Calculated properties

Task: estimate the r²SCAN+U+rVV10 result for Cs2RbVCl6 in Fm-3m, no. 225.
Answer: electron effective mass 21.00 m0

Task: estimate the r²SCAN+rVV10 result for C3H7N2O4PS in P2_1/c, no. 14.
Answer: electron effective mass 5.20 m0

Q: What does DFT (r2SCAN) give for Si5GeS12 in C2, no. 5?
A: The electron effective mass is 2.58 m0.

Q: What does DFT (r2SCAN) give for Mg2HgZn3O6 in P3m1, no. 156 (remark: doubtful: the gap is so narrow that the bands may be inverted)?
A: The electron effective mass is 0.20 m0.